First-principles data

hexagonal Ga$_5$InSrBa$_4$ (space group P$\bar{6}$m2, No. 187)
functional: r²SCAN
remark: metallic, and in good metals electrons carry most of the heat
ratio of bulk to shear moduli (K/G): 1.36
P-wave velocity V$_P$: 3.17 km s⁻¹
speed of sound (transverse waves): 1.93 km s⁻¹
average acoustic velocity: 2.14 km s⁻¹
Debye temperature (Θ$_D$): 202 K
minimum lattice thermal conductivity: 0.39 W m-1 K-1

ZrIr3B4 (space group P63/m)
functional: r²SCAN
remark: metallic, and in good metals electrons carry most of the heat
ratio of bulk to shear moduli (K/G): 2.42
P-wave velocity V$_P$: 5.65 km s⁻¹
speed of sound (transverse waves): 2.92 km s⁻¹
average acoustic velocity: 3.27 km s⁻¹
Debye temperature (Θ$_D$): 437 K
minimum lattice thermal conductivity: 1.3 W m-1 K-1

tetragonal GaAg$_2$CaS$_4$ (space group I$\bar{4}$2m, No. 121)
functional: r²SCAN
remark: metallic, and in good metals electrons carry most of the heat
ratio of bulk to shear moduli (K/G): 2.91
P-wave velocity V$_P$: 4.39 km s⁻¹
speed of sound (transverse waves): 2.13 km s⁻¹
average acoustic velocity: 2.40 km s⁻¹
Debye temperature (Θ$_D$): 259 K
minimum lattice thermal conductivity: 0.64 W m-1 K-1

orthorhombic Bi$_2$OS$_2$ (space group Ibam, No. 72)
functional: r2SCAN+rVV10
ratio of bulk to shear moduli (K/G): 2.46
P-wave velocity V$_P$: 3.21 km s⁻¹
speed of sound (transverse waves): 1.65 km s⁻¹
average acoustic velocity: 1.85 km s⁻¹
Debye temperature (Θ$_D$): 197 K
minimum lattice thermal conductivity: 0.47 W m-1 K-1

tetragonal RuZrSc$_4$ (space group P4/mmm, No. 123)
functional: r²SCAN
remark: metallic, and in good metals electrons carry most of the heat
ratio of bulk to shear moduli (K/G): 1.99
P-wave velocity V$_P$: 5.16 km s⁻¹
speed of sound (transverse waves): 2.83 km s⁻¹
average acoustic velocity: 3.15 km s⁻¹
Debye temperature (Θ$_D$): 335 K
minimum lattice thermal conductivity: 0.76 W m-1 K-1

hexagonal Al$_3$IrMg$_3$Si$_2$ (space group P$\bar{6}$2m, No. 189)
functional: r²SCAN
remark: metallic, and in good metals electrons carry most of the heat
ratio of bulk to shear moduli (K/G): 2.37
P-wave velocity V$_P$: 5.82 km s⁻¹
speed of sound (transverse waves): 3.02 km s⁻¹
average acoustic velocity: 3.38 km s⁻¹
Debye temperature (Θ$_D$): 391 K
minimum lattice thermal conductivity: 1.0 W m-1 K-1

trigonal SnAuPdSb (space group P3m1, No. 156)
functional: r²SCAN
remark: metallic, and in good metals electrons carry most of the heat
ratio of bulk to shear moduli (K/G): 3.64
P-wave velocity V$_P$: 3.63 km s⁻¹
speed of sound (transverse waves): 1.63 km s⁻¹
average acoustic velocity: 1.84 km s⁻¹
Debye temperature (Θ$_D$): 196 K
minimum lattice thermal conductivity: 0.49 W m-1 K-1

monoclinic Nb$_2$La$_2$N$_3$ (space group C2/m, No. 12)
functional: r²SCAN
remark: metallic, and in good metals electrons carry most of the heat
ratio of bulk to shear moduli (K/G): 1.76
P-wave velocity V$_P$: 5.74 km s⁻¹
speed of sound (transverse waves): 3.26 km s⁻¹
average acoustic velocity: 3.63 km s⁻¹
Debye temperature (Θ$_D$): 425 K
minimum lattice thermal conductivity: 1.1 W m-1 K-1

monoclinic Mn$_2$NbO$_7$P (space group Cm, No. 8)
functional: r2SCAN+U
ratio of bulk to shear moduli (K/G): 2.78
P-wave velocity V$_P$: 6.42 km s⁻¹
speed of sound (transverse waves): 3.17 km s⁻¹
average acoustic velocity: 3.56 km s⁻¹
Debye temperature (Θ$_D$): 453 K
minimum lattice thermal conductivity: 1.3 W m-1 K-1

orthorhombic In$_5$MgSc$_6$ (space group Immm, No. 71)
functional: r²SCAN
remark: metallic, and in good metals electrons carry most of the heat
ratio of bulk to shear moduli (K/G): 2.38
P-wave velocity V$_P$: 4.50 km s⁻¹
speed of sound (transverse waves): 2.33 km s⁻¹
average acoustic velocity: 2.61 km s⁻¹
Debye temperature (Θ$_D$): 276 K
minimum lattice thermal conductivity: 0.64 W m-1 K-1

hexagonal Ga$_2$Pd$_3$Sr (space group P6/mmm, No. 191)
functional: r²SCAN
remark: metallic, and in good metals electrons carry most of the heat
ratio of bulk to shear moduli (K/G): 2.09
P-wave velocity V$_P$: 4.70 km s⁻¹
speed of sound (transverse waves): 2.54 km s⁻¹
average acoustic velocity: 2.84 km s⁻¹
Debye temperature (Θ$_D$): 320 K
minimum lattice thermal conductivity: 0.78 W m-1 K-1

triclinic FeCd$_2$GeO$_4$ (space group P1, No. 1)
functional: r2SCAN+U
ratio of bulk to shear moduli (K/G): 2.63
P-wave velocity V$_P$: 4.56 km s⁻¹
speed of sound (transverse waves): 2.29 km s⁻¹
average acoustic velocity: 2.57 km s⁻¹
Debye temperature (Θ$_D$): 320 K
minimum lattice thermal conductivity: 0.89 W m-1 K-1